First-principles data

With r2SCAN + SOC, we obtain for electrons in ErCl3 (C2/m) a thermopower at 300 K for a doping level of 1e+18 cm⁻³ of -611 μV/K, a thermopower at 300 K for a doping level of 1e+19 cm⁻³ of -415 μV/K, a thermopower at 300 K for a doping level of 1e+20 cm⁻³ of -235 μV/K and a thermopower at 300 K for a doping level of 1e+21 cm⁻³ of -88 μV/K. With r2SCAN, we obtain for Rh2CrV (P4/mmm, no. 123) an imaginary part of the dielectric constant due to interband transitions at 0.5 eV of 67, an imaginary part of the dielectric constant due to interband transitions at 0.75 eV of 62, an imaginary part of the dielectric constant due to interband transitions at 1 eV of 71, an imaginary part of the dielectric constant due to interband transitions at 1.25 eV of 71, an imaginary part of the dielectric constant due to interband transitions at 1.5 eV of 54 and an imaginary part of the dielectric constant due to interband transitions at 2 eV of 40. Calculations on the monolayer h-BN/CuZn(110) interface with r2SCAN+rVV10 yield an unrelaxed work of separation W_sep of 0.337 J m-2, a sheet-to-surface distance of 3.472 Å, a work function Φ of the contact of 4.874 eV and a vacuum-level shift ΔE_vac upon sheet adsorption of -0.631 eV. Calculations on F substituting for O in CaSr2O3 (P-3m1, no. 164) (Wyckoff position 2d (1/3, 2/3, 0.85)) with r2SCAN with HSE06 band edges yield a (0/+) charge transition level above the VBM of 4.84 eV and a (0/+) charge transition level below the CBM of 0.03 eV. With HSE06, we obtain for Cs3Cr2I9 (P63/mmc) a computed minimum direct band gap of 1.86 eV and a computed Eg (with SOC) of 1.64 eV. With r2SCAN, we obtain for CuPt2Nb (Pmmn, no. 59) a mean atomic volume of 14.9 A^3/atom. Calculations on CsKRb2Te2 (P-3m1) with TM yield a mean atomic volume of 41.4 A^3/atom. Calculations on Si substituting for Ga in GaCdCuS3 (Cm, no. 8) (growth conditions giving the lowest defect formation energy) with r2SCAN with HSE06 band edges yield a formation energy ΔEf with the Fermi level at the center of the bandgap of 0.56 eV. With r2SCAN with HSE06 band edges, we obtain for P substituting for N in beta-SrCN2 a zero-phonon line for electron capture in charge state +1 of 3.35 eV, an E_rel (e⁻ capture at q = +1) of 0.78 eV, a mean energy of the phonons coupled to electron capture by a center of charge +1 of 72 meV, a classical barrier height Eb for radiationless electron capture at defect charge +1 of 2.10 eV, a PL band maximum ħω_max for radiative capture of a CBM electron in charge state +1 of 2.56 eV and a 300 K emission peak width (FWHM) for capture of a CBM electron by the +1 charge state of 0.60 eV. Calculations on a crystalline AgTi/amorphous HfSiO4 gate stack, with 2 interfacial O atoms per nm² with r2SCAN (remark: a learned potential made the glass; this method failed its lab check) yield an effective workfunction Φ_eff of 4.012 eV. Calculations on Pt6Ba2GeB (R-3m, no. 166) with r2SCAN yield an imaginary part of the dielectric constant due to interband transitions at 3 eV of 10 and an imaginary part of the dielectric constant due to interband transitions at 5 eV of 5.7. Calculations on a film of MgB2(10-11) (P6/mmm) on SrBi2O4(100) (C2/m) with r2SCAN+rVV10 yield a shortest film–substrate distance of 1.40 Å and an interface dipole potential step ΔV of 1.40 eV.